First-principles data

dicopper tin trisulfide [Imm2]; SevenNet-l3i5 (machine-learned potential); volume of the conventional unit cell (12 atoms): 245.9 Å³
ordered ScOI₀.₅Br₀.₅ [C2/m]; r²SCAN+D3(BJ)-ATM; cell volume: 512.1 Å³; number of atoms in the cell: 24
gadolinium aluminate [Imma]; DFT (PBE); unit cell volume (Z = 4): 211.8 Å³; volume per atom: 10.59 Å³
titania [Pnma]; DFT (PBEsol); unit-cell volume (Z = 4): 198.2 Å³